Crystal  Symmetry  Method  Mean atoms-in-molecules (AIM) charge on Hf [e]  Mean atoms-in-molecules (AIM) charge on Ta [e]  Mean atoms-in-molecules (AIM) charge on Sn [e]
Sn₆Ta₆Hf  P6/mmm, #191  r²SCAN  1.41  0.45  -0.68